r2SCAN+U gives Ni3O14PdTl4 (R-3m) (temperature: 300) a c-axis lattice thermal conductivity at 300 K from the Boltzmann transport equation with r2SCAN+U of 4.56 W/m-K.